{"compound": "Co2BiSbO8", "space_group": "Immm", "method": "r2SCAN", "theoretical band gap [eV]": 0.00}
{"compound": "MgV2Se3", "space_group": "P63/mcm", "method": "r²SCAN+rVV10", "theoretical band gap [eV]": 1.49}